SrW2O6 (C2/m, no. 12) / r2SCAN+U / heat capacity Cv at 50 K: 36.9 J/(mol K) / heat capacity Cv at 100 K: 79.2 J/(mol K) / heat capacity Cv at 200 K: 136.8 J/(mol K) / heat capacity Cv at 298 K: 170.1 J/(mol K) / heat capacity Cv at 600 K: 207.0 J/(mol K) / heat capacity Cv at 1000 K: 217.8 J/(mol K)
Cr2MnSi6 (C222) / DFT (r2SCAN) / distance to the convex hull: 69 meV atom⁻¹ / crystal binding energy relative to isolated atoms: 4.43 eV/atom / electronic DOS g(EF): 0.27 per eV per atom / bare Sommerfeld coefficient: 5.67 mJ/(mol K²) / crystallographic density Dx: 5.21 g/cc
Y3AlN (Pm-3m, no. 221) / DFT (r2SCAN) / distance to the convex hull: 0.0 meV atom⁻¹ / crystal binding energy relative to isolated atoms: 5.21 eV/atom / electronic DOS g(EF): 0.40 per eV per atom / bare Sommerfeld coefficient: 4.70 mJ/(mol K²) / crystallographic density Dx: 4.71 g/cc
CoPtNi2N (P4/mmm, no. 123) / PBEsol+DMFT (remark: not the ground state) / Sommerfeld constant: 34.315 mJ/(mol K²)